Compound & Symmetry & Case & Functional & Result \\
\hline
Mg$_5$CdS$_6$ & #12 & conduction-band electrons & r²SCAN+SOC & highest power factor over relaxation time (300 K) 7.8 ×10¹⁰ W/(m K² s); highest power factor over relaxation time (600 K) 21 ×10¹⁰ W/(m K² s); highest power factor over relaxation time (900 K) 35 ×10¹⁰ W/(m K² s) \\
ordered Mg$_{0.25}$Zn$_{0.75}$Te & #121 & conduction-band electrons & HSE06+SOC & highest power factor over relaxation time (with a coefficient of at least 100 microvolt per K, 300 K) 1.5 ×10¹⁰ W/(m K² s); highest power factor over relaxation time (with a coefficient of at least 100 microvolt per K, 600 K) 11 ×10¹⁰ W/(m K² s) \\
Y$_2$SeS$_2$ & #71 & conduction-band electrons & HSE06+SOC & highest power factor over relaxation time (300 K) 6.3 ×10¹⁰ W/(m K² s); highest power factor over relaxation time (600 K) 22 ×10¹⁰ W/(m K² s); highest power factor over relaxation time (900 K) 43 ×10¹⁰ W/(m K² s) \\
Cd$_2$ZnTe$_2$Se & #36 & p-type carriers & r²SCAN+SOC & highest power factor over relaxation time (300 K) 4.8 ×10¹⁰ W/(m K² s); highest power factor over relaxation time (600 K) 14 ×10¹⁰ W/(m K² s); highest power factor over relaxation time (900 K) 24 ×10¹⁰ W/(m K² s) \\